Computed values

Task: estimate the r²SCAN+rVV10 result for SrAu2GeS4 (I222).
Answer: C11 91.1 GPa, C12 19.5 GPa, C13 33.7 GPa, C22 58.2 GPa, C23 24.9 GPa and C33 36.7 GPa